Simulation summary

## BaZrP<sub>2</sub> in R-3m
PBEsol results
remark: without LO-TO splitting
highest zone-center phonon frequency: 311 cm⁻¹

## CuScS<sub>2</sub> in Pnma
r2SCANh results
remark: without LO-TO splitting
highest zone-center phonon frequency: 403 cm⁻¹

## Al4NAs3 in Amm2
PBEsol results
remark: without LO-TO splitting
highest zone-center phonon frequency: 548 cm⁻¹

## half-Heusler HfCoBi
LDA results
remark: without LO-TO splitting
highest zone-center phonon frequency: 229 cm⁻¹

## hcp iron in P6<sub>3</sub>/mmc, +1.5% isotropic strain within the (11-20) plane
HSE06 results
remark: without LO-TO splitting
highest zone-center phonon frequency: 312 cm⁻¹

## thallium tantalum selenide in I-43m
r2SCAN+rVV10 results
remark: without LO-TO splitting
highest zone-center phonon frequency: 275 cm⁻¹

## Ti<sub>4</sub>Ta<sub>4</sub>SiGe<sub>3</sub> in Amm2
MACE-MPA-0 (machine-learned potential) results
remark: without LO-TO splitting
highest zone-center phonon frequency: 343 cm⁻¹

## AuIn<sub>2</sub> in Fm-3m
AM05 results
remark: without LO-TO splitting
highest zone-center phonon frequency: 132 cm⁻¹

## Zr<sub>4</sub>N<sub>2</sub>SbS in P-6m2
SevenNet-0 (machine-learned potential) results
remark: without LO-TO splitting
highest zone-center phonon frequency: 363 cm⁻¹

## aluminum selenide in Cc
r2SCAN results
remark: without LO-TO splitting
highest zone-center phonon frequency: 425 cm⁻¹

## Sc<sub>2</sub>InN<sub>3</sub> in Immm, +1.6% isotropic strain within the (010) plane
PBEsol results
remark: without LO-TO splitting
highest zone-center phonon frequency: 540 cm⁻¹

## LaAl in Pm-3m
GAM results
remark: without LO-TO splitting
highest zone-center phonon frequency: 267 cm⁻¹

## BaCuInF<sub>7</sub> in C2/c
r2SCAN results
remark: without LO-TO splitting
highest zone-center phonon frequency: 520 cm⁻¹

## Fe<sub>3</sub>Ge<sub>2</sub> in R-3m
r2SCAN results
remark: without LO-TO splitting
highest zone-center phonon frequency: 316 cm⁻¹

## MnAl<sub>2</sub> in P4/mmm
r2SCAN results
remark: without LO-TO splitting
highest zone-center phonon frequency: 376 cm⁻¹

## Y<sub>2</sub>AsN in P4/mmm, P = 2.5 GPa
vdW-DF3-opt2 results
remark: without LO-TO splitting
highest zone-center phonon frequency: 299 cm⁻¹